| formula | symmetry | system | functional | remark | result |
|---|---|---|---|---|---|
| La6CO3N2 | C2/m | - | r2SCAN | - | density of states at the Fermi level 0.23 per eV per atom |
| Cs7Sn7SbSe12 | R3 | (0001) surface | r2SCAN+rVV10 | - | specific surface energy 0.22 J/m² |
| Ba2SiTe4 | P2_1/m | - | AMSET without the carriers' screening of phonons (r2SCAN's bands fitted to HSE06's, with spin-orbit coupling) | - | polar optical phonon (POP) fraction of intrinsic hole scattering at 600 K 96 %; AMSET peak σS² along the most favorable axis divided by σS² along the least favorable axis at equal p-type doping and 600 K 20.6; peak thermoelectric power factor (PF) for holes along the most favorable axis calculated with AMSET at 600 K 6.3 μW/(cm K²); hole conductivity σ_p from AMSET (10¹⁹ holes/cm³, 600 K) 10 S/cm; AMSET carrier mobility at a p-type doping level of 10¹⁹ cm⁻³ and T = 600 K 6 cm²/Vs |
| BaAg2GeSeS3 | Cm | electrons | r2SCAN + spin-orbit coupling | The undoped crystal's own electrons and holes change the coefficient by 10 μV/K or more up to 10¹⁸ per cm³ at 900 K, and the second set's often at heavier doping and lower temperature too. Those values hang on the gap, and on giving electrons and holes the same relaxation time. r2SCAN usually makes a gap too narrow. HSE06 gives these bands a gap of 1.44 eV | maximum PF/τ at 300 K with a Seebeck coefficient of at least 100 μV/K in magnitude 2.0 ×10¹⁰ W/(m K² s); maximum PF/τ at 600 K with a Seebeck coefficient of at least 100 μV/K in magnitude 5.5 ×10¹⁰ W/(m K² s); maximum PF/τ at 900 K with a Seebeck coefficient of at least 100 μV/K in magnitude 12 ×10¹⁰ W/(m K² s) |
| 1L-MgPSe3/1L-SnS2 | - | - | r2SCAN+rVV10 with HSE06 band edges | this method failed a lab check: barrier for holes | valence band offset ΔE_v (positive if lower in the top layer) -0.778 eV |
| TiVSeTe3 | P3m1 | - | LDA | - | DOS near E_F (about ±0.2 eV) 0.772 states/eV per atom; spin polarization near E_F -18.83 %; largest single-site spin moment (m_max) 0.546 Bohr magnetons |
| Ru5Ir | Cmmm | - | r2SCAN | - | theoretical energy band gap 0.00 eV |
| BiRhBr6 | C2 | - | HSE06+D3(BJ) | - | theoretical energy band gap 2.23 eV |